{"compound": "Mg2HgZnSeTe3", "space_group": "Amm2", "method": "DFT-LDA", "remark": "doubtful: it includes the strain energy of another functional's geometry", "relative energy vs. Pmm2 ordering [meV/atom]": -23.63}